Within Boltzmann equation in r2SCAN+U, Cu2Ta2O7 (P-1) is found to have a relative contribution of phonon coherences to the lattice thermal conductivity at 300 K (BTE, r2SCAN+U) of 22.14 % and an average frequency-normalised phonon broadening at 300 K from r2SCAN+U Boltzmann transport calculations of 3.56 %.
monoclinic VSbO5 (No. 15) was studied in Boltzmann equation in r2SCAN+U, where its relative contribution of phonon coherences to the lattice thermal conductivity at 300 K (BTE, r2SCAN+U) equals 9.05 %, its lattice thermal conductivity anisotropy κ_max/κ_min at 300 K (r2SCAN+U, BTE) equals 1.72, its r2SCAN+U BTE phonon thermal conductivity κph in the direction of poorest heat conduction at 300 K equals 3.34 W m-1 K-1, its average frequency-normalised phonon broadening at 300 K from r2SCAN+U Boltzmann transport calculations equals 2.48 %, its directionally averaged κL at 300 K (BTE, r2SCAN+U) equals 4.36 W m-1 K-1 and its r2SCAN+U direction-averaged lattice thermal conductivity κL for 20 nm grains at 300 K equals 2.79 W m-1 K-1.